Calculated properties

Formula  Space group  Case  Functional  Remark  Result  expt.
thulium silver telluride TmAgTe2  P3m1, trigonal  -  r2SCAN+rVV10  -  shear modulus 13 GPa; Young's modulus 36 GPa  -
calcium manganese tantalum oxide Ca2MnTaO6  P21/m, monoclinic  -  r2SCAN+U  -  field gradient Vzz (Mn) -3.28 ×10²¹ V/m²; field gradient's asymmetry (Mn) 0.42; quadrupole coupling size (Mn) 26.1 MHz; highest NQR line (Mn) 7.59 MHz; field gradient Vzz (Ta) -20.1 ×10²¹ V/m²; field gradient's asymmetry (Ta) 0.38  -
non-crystalline Al2O3–TiO2 (70.9 mol% Al2O3, 29.1 mol% TiO2)  -  -  r2SCAN+rVV10  a learned potential made the glass  density 3.376 g/cm³; Young's modulus 160.709 GPa; mean coordination of the cations 4.827; mean bond length 1.839 Å; formation energy -3.237 eV/atom  -
scandium tin carbide Sc3SnC  Pm-3m, cubic  -  DFT-r2SCAN  -  electron phonon coupling lambda 0.19; three lowest branches share of lambda 5 %; superconducting temperature 0.00 K; superconducting temperature anisotropic 0.00 K; Sommerfeld coefficient with phonon enhancement 7.3 mJ/(K² mol of formula units); states of both spins at Fermi level 0.52 per eV per atom  -
potassium silver titanium selenide KAg3TiSe4  P-43m, cubic  -  PET-OMat-S (machine-learned potential)  -  lowest optical phonon at the zone centre (negative if imaginary) 35.51 cm⁻¹  -
Cu5Au2Zn4 intermetallic  C2/m, monoclinic  -  DFT-r2SCAN  -  colour CIELAB (L*) 87; colour CIELAB (a*) 9; colour CIELAB (b*) 17; colour CIELAB (C*) 19  -
TmNaGeO4  Pnma, orthorhombic  -  DFT-r2SCAN  -  electron effective mass 0.44 electron masses  -
NiBiCaSbO6  Pc, monoclinic  ion: O, by: vacancy, directions: 1  a learned potential (on structures that it relaxed and DFT didn't)  -  migration barrier for O by vacancies along the easiest path, by a learned potential 1.41 eV  -
barium lutetium oxide BaLu2O4  Pnma, orthorhombic  Lu 4d, reference: lutetium, in space group 194  DFT-r2SCAN  -  binding energy shift -1.43 eV; initial state part of the shift -3.39 eV; screening part of the shift 1.96 eV  -
Rb2Te  P63/mmc  -  r2SCAN+SOC  -  r2SCAN gap with the coupling 1.98 eV  Rb2Te (phase not stated): band gap = 3.3 eV
zirconium copper silicide Zr2CuSi4  Cmcm, orthorhombic  -  DFT-r2SCAN  -  mean Bader charge (Zr) 1.46 e; mean Bader charge (Cu) -0.28 e; mean Bader charge (Si) -0.66 e  -
lanthanum platinum boride LaPt2B  P6222, hexagonal  -  PBEsol+SOC  -  plasma energy 2.5 eV; root mean square Fermi speed 0.37 ×10⁶ m/s; states of both spins at Fermi level 0.31 per eV per atom; electron phonon coupling lambda 0.34; transport electron phonon coupling 0.34; phonon energy below which half of the transport coupling lies 10 meV  -
neodymium oxychloride  P4/nmm, tetragonal  fluorine dopant on an oxygen site (FO)  r2SCAN with HSE06 band edges  4f levels left out  transition level above valence band (+1/0) 5.62 eV; transition level below conduction band (+1/0) 0.45 eV  -
Ti2Ni2Ga  Cmmm  -  SevenNet-l3i5 (machine-learned potential)  doubtful: it relaxed to a cell whose proportions differ from the given one's by over 8%  shear modulus (Hill average) 45.66 GPa; Young's modulus (Hill average) 124.1 GPa; Poisson's ratio (Hill average) 0.359; longitudinal speed of sound in a polycrystal 5.459 km/s; transverse speed of sound in a polycrystal 2.563 km/s; elastic Debye temperature 360.6 K  -
ZrCu2TeSe2  C2/m, monoclinic  -  r2SCAN+SOC  The undoped crystal's own electrons and holes change the coefficient by 10 μV/K or more up to 10¹⁸ per cm³ at 300 K, up to 10¹⁹ at 600 K and up to 10²⁰ at 900 K, and the second set's often at heavier doping and lower temperature too. Those values hang on the gap, and on giving electrons and holes the same relaxation time. r2SCAN usually makes a gap too narrow. HSE06 gives these bands a gap of 0.57 eV  undoped conductivity over relaxation time (best conducting, 300 K) 0.10 ×10¹⁸ per Ω m s; undoped conductivity over relaxation time (best conducting, 600 K) 1.9 ×10¹⁸ per Ω m s; undoped conductivity over relaxation time (best conducting, 900 K) 5.8 ×10¹⁸ per Ω m s; undoped conductivity over relaxation time (second, 300 K) 0.023 ×10¹⁸ per Ω m s; undoped conductivity over relaxation time (second, 600 K) 0.40 ×10¹⁸ per Ω m s; undoped conductivity over relaxation time (second, 900 K) 1.3 ×10¹⁸ per Ω m s  -
MgPdSn  Pnma  -  DFT-r2SCAN  -  states at Fermi level with spin-orbit coupling 0.28 per eV per atom  -
Mo2ZrSe4Te2  Cm, monoclinic  -  r2SCAN+rVV10  -  density of states within about 0.2 eV of the Fermi level 0.469 states/eV per atom  -
NbTa4PtAl2 intermetallic  Pm, monoclinic  -  DFT-PBEsol  doubtful  density of states within about 0.2 eV of the Fermi level 0.570 states/eV per atom  -
TiV2Mn intermetallic  Immm, orthorhombic  -  HSEsol  -  volume 13 Å³ per atom  -
K2SiP2  Ibam, orthorhombic  -  r2SCAN+rVV10  without LO-TO splitting  highest zone-center phonon 489 cm⁻¹  -
Rh4Pt intermetallic  Immm, orthorhombic  -  DFT-r2SCAN  -  width of hyperbolic range 0.00 eV; mean interband ε2 from 800 to 2500 nm 61  -
calcium fluoride  Fm-3m, cubic  calcium divacancy (VCa–VCa)  PBE0  the host may rearrange around v_Ca–v_Ca(-2); v_Ca–v_Ca(-3) may not be converged  transition level above valence band (-2/-3) 3.94 eV  -
Ru3Rh2Al5 intermetallic  P2/m, monoclinic  -  DFT-PBEsol  -  elastic Debye temperature 538.5 K  -
As2SO6(001) deposited on Ca2Ge(001)  -  -  r2SCAN+rVV10  -  work of separation 1.80 J/m²; shortest distance across 2.26 Å; interface dipole 2.32 eV  -